At the r2SCAN level, MgSO4 (space group Pmn21) shows a shortest S–O bond length of 1.45 angstrom and a shortest Mg–O bond length of 2.06 angstrom.

At the r2SCAN+rVV10 level, Cm4O3Br4 (space group Pmm2, #25) shows a dNN(Cm–O) of 2.27 angstrom and a dNN(Cm–Br) of 3.15 angstrom.

At the r2SCAN level, Sc8FeAl2 (space group C2/m) shows a shortest Sc–Fe bond length of 2.68 angstrom and a shortest Sc–Al bond length of 2.84 angstrom.

At the r2SCAN+rVV10 level, CsVOCl4 (space group C2) shows a shortest V–O bond length of 1.57 angstrom, a shortest V–Cl bond length of 2.25 angstrom and a shortest Cs–Cl bond length of 3.49 angstrom.

According to r2SCAN, Rh4TiLa2Sb3 (space group P-4m2, #115) has a shortest Rh–Sb bond length of 2.60 angstrom, a shortest Ti–Rh bond length of 2.60 angstrom and a shortest La–Sb bond length of 3.36 angstrom.

At the r2SCAN level, Ca6As3O2 (space group I4/mmm, #139) shows a shortest Ca–O bond length of 2.25 angstrom and a shortest Ca–As bond length of 3.00 angstrom.

According to r2SCAN+U+rVV10, K3NaCr2Br9 (space group P-3m1) has a shortest Cr–Br bond length of 2.51 angstrom, a shortest Na–Br bond length of 2.78 angstrom and a shortest K–Br bond length of 3.68 angstrom.

At the r2SCAN level, SnPd5La (space group P4/mmm, #123) shows a shortest Pd–Sn bond length of 2.66 angstrom and a shortest La–Pd bond length of 2.97 angstrom.

According to r2SCAN, InCuCa2 (space group P4/mmm, #123) has a shortest Ca–Cu bond length of 3.08 angstrom and a shortest Ca–In bond length of 3.34 angstrom.

At the r2SCAN level, PdCrO4 (space group Cmmm) shows a shortest Cr–O bond length of 1.85 angstrom and a shortest Pd–O bond length of 1.98 angstrom.

At the r2SCAN+rVV10 level, BeFr2Po2 (space group Ibam, #72) shows a shortest Be–Po bond length of 2.62 angstrom and a shortest Fr–Po bond length of 3.86 angstrom.

At the r2SCAN level, Sr2Zn3GaGe4 (space group P-4m2) shows a shortest Zn–Ge bond length of 2.49 angstrom, a shortest Ga–Ge bond length of 2.62 angstrom and a shortest Sr–Zn bond length of 3.38 angstrom.